Calculated properties

HgLaTe2 (space group R-3m, rhombohedral) by SevenNet-0 (machine-learned potential) => unit-cell volume (hexagonal axes, 12 atoms) 459.6 Å³
NbPb2 (space group Fddd, orthorhombic) by DFT-r2SCAN => conventional cell volume 1168 Å³, number of formula units Z 16
BaNbO2S (space group P4/mmm) by LAK => unit cell volume (Z = 1) 89.53 Å³
AgCoCuSn (space group Pmm2, orthorhombic) by DFT-PBE => cell volume V 125.4 Å³, number of atoms in the cell 8, volume per atom 15.68 Å³
N24Re10Ta5Ti (space group C2, monoclinic) by DFT-r2SCAN => conventional cell volume (80 atoms) 880.8 Å³
LiMnP (space group P4/nmm) by r2SCAN+rVV10 => unit cell volume 96.72 Å³, number of formula units Z 2
HfO4W (space group Pmn21, orthorhombic) by DFT-PBE => unit-cell volume (12 atoms) 146.3 Å³
Ga2SeTe (space group R3m, rhombohedral) by CHGNet 0.3.0+D3(BJ) (machine-learned potential) => unit cell volume (hexagonal axes) 316.5 Å³, number of formula units Z 3